Within DFT (r2SCAN), CuPtBa [P63/mmc] is found to have a net magnetic moment of 0.00 μB/formula unit.

Fe2Ag2CaS5 [Cmc21] was studied in DFT (r2SCAN), where its net magnetic moment equals 0.00 μB/formula unit.

inverse Heusler GaNiMn2 [F-43m] was studied in DFT (r2SCAN), where its net magnetic moment equals 0.42 μB/formula unit.

Mn2Ag5Ga [P2/m] was studied in hybrid DFT (HSE06), where its net magnetic moment equals 0.00 μB/formula unit.

Within DFT (r2SCAN), HgMg2 [Pnma] is found to have a net magnetic moment of 0.00 μB/formula unit.

K2Sc3Te6 [C2/m] was studied in DFT (r2SCAN), where its net magnetic moment equals 0.00 μB/formula unit.

Mg7Y2S10 [C2/m] was studied in hybrid DFT (HSE06), where its net magnetic moment equals 0.00 μB/formula unit.

Zn2Ti4O [C2/m] was studied in DFT (r2SCAN), where its net magnetic moment equals 0.00 μB/formula unit.

HfSeS [P3m1] was studied in DFT (r2SCAN), where its net magnetic moment equals 0.00 μB/formula unit.

Within DFT (LDA), Sn2MoS6 [C2/m] is found to have a net magnetic moment of 0.00 μB/formula unit.

Rh5Hf3 [Pbam] was studied in DFT (r2SCAN), where its net magnetic moment equals 0.00 μB/formula unit.

Within r2SCAN+rVV10, wurtzite-stannite SnHgAg2S4 is found to have a net magnetic moment of 0.00 μB/formula unit.